Compound; Space group; Method; Result
LaNaO₆ScTa; Pc, No. 7; DFT-r2SCAN; conventional cell volume (Z = 2) 253.2 Å³
Br₅IRb₆; C2/m, No. 12; r²SCAN+rVV10; "conventional cell volume 996.2 Å³; number of atoms in the cell 24"
AlPd₃; I4/mcm, No. 140; PET-OMat-S (machine-learned potential); "conventional cell volume 238.9 Å³; number of atoms in the cell 16"
zinc silicon phosphide; Pna2₁, No. 33; PET-OMAD-S (machine-learned potential); conventional cell volume (16 atoms) 299.9 Å³
As₄Pb₂SiSn; I-42m, No. 121; DFT-r2SCAN; "conventional cell volume 482.2 Å³; number of formula units Z 2; volume per atom 30.14 Å³"
O₄RuSr; I4₁/a, No. 88; DFT-r2SCAN; "conventional cell volume 349.9 Å³; number of formula units Z 4"
Sr2YbRuO6; P21/c; DFT-r2SCAN; conventional cell volume (Z = 2) 268.0 Å³
AuGe₃Pd₃SnSr₂; Cm, No. 8; DFT-r2SCAN; "conventional cell volume 841.4 Å³; number of formula units Z 4; volume per atom 21.03 Å³"
OsPdV₆; Pm-3, No. 200; DFT-r2SCAN; "conventional cell volume (8 atoms) 108.3 Å³; volume per atom 13.54 Å³"
CsInS₂; C2/c, No. 15; DFT-r2SCAN; conventional cell volume (16 atoms) 565.8 Å³
BiFe₃O₆; P2₁2₁2₁, No. 19; r²SCAN+U+rVV10; conventional cell volume (80 atoms) 908.0 Å³
sodium tetraselenophosphate; P-42₁c, No. 114; DFT-PBE; "conventional cell volume 402.2 Å³; number of formula units Z 2; volume per atom 25.14 Å³"